Compound & Symmetry & Method & Result \\
\hline
Hf$_5$AuSb$_3$ & P6$_3$/mcm, #193 & r2SCAN & interband ε2 (3 eV) 12; interband ε2 (5 eV) 12 \\
Ag$_4$TeO$_5$ & I4/m, #87 & r2SCAN & rms displacement along one axis at 298 K (Ag) 0.120 Å; rms displacement along one axis at 298 K (Te) 0.075 Å; rms displacement along one axis at 298 K (O) 0.126 Å \\
AgHgAsO4 & I-4 & HSE06 & computed smallest direct gap 2.238 eV \\
ZrTi$_2$Ni$_2$Pd$_2$As$_4$ & Pm, #6 & r2SCAN & electrons per atom (filled shells, Zr 4d) 3.2; band centre from the Fermi level (filled shells, Zr 4d) -3.07 eV; electrons per atom (filled shells, Ti 3d) 2.9; band centre from the Fermi level (filled shells, Ti 3d) -2.25 eV; electrons per atom (filled shells, Ni 3d) 8.9; band centre from the Fermi level (filled shells, Ni 3d) -2.13 eV \\